First-principles data

Crystal, Space group, Functional, Result
Ag2CrF5, Immm, r2SCAN+U, elastic stiffness C11 214 GPa; elastic stiffness C12 73.0 GPa; elastic stiffness C13 36.2 GPa; elastic stiffness C22 109 GPa; elastic stiffness C23 34.8 GPa; elastic stiffness C33 82.1 GPa
Y5Zn2Te, I4/mcm, r2SCAN meta-GGA, elastic stiffness C11 100 GPa; elastic stiffness C12 26.2 GPa; elastic stiffness C13 40.1 GPa; elastic stiffness C33 91.1 GPa; elastic stiffness C44 39.3 GPa; elastic stiffness C66 28.6 GPa